According to r2SCANh, CaVO2 (space group R-3m) has a calculated energy band gap of 3.0 eV.